Computed values

According to DFT-r2SCAN, CdCs2IBr3 (P2_1/m, No. 11) has a magnetic moment of 0.0 μB/atom.
At the r2SCAN+rVV10 level, AcBiBr6 (P-6) shows a magnetic moment of 0.0 μB/atom.
According to DFT-r2SCAN, Y2AgLiS4 (R-3m, No. 166) has a magnetic moment of 0.0 μB/atom.
At the DFT-PBE level, Zr4Y2O11 (Cm, No. 8) shows a magnetic moment of 0.0 μB/atom.
At the DFT-r2SCAN level, SnAuTh (P3m1, No. 156) shows a magnetic moment of 0.0 μB/atom.
At the DFT-PBE level, AlTaO4 (aluminum tantalate) (C2, No. 5) shows a magnetic moment of 0.0 μB/atom.
According to DFT-r2SCAN, Ta2SrLi2O7 (I4/mmm, No. 139) has a magnetic moment of 0.0 μB/atom.
At the r2SCAN+rVV10 level, CoSrB (P4/nmm, No. 129) shows a magnetic moment of 0.0 μB/atom.
At the DFT-r2SCAN level, NaCl-type manganese mononitride shows a magnetic moment of 0.0 μB/atom.
At the DFT-PBEsol level, AgLiB2 (R3m, No. 160) shows a magnetic moment of 0.0 μB/atom.
According to DFT-r2SCAN, Ta2Ni7Ga3 (P-3m1) has a magnetic moment of 0.0 μB/atom.
According to DFT-r2SCAN, NiGe2 (nickel digermanide) (Cmce, No. 64) has a magnetic moment of 0.0 μB/atom.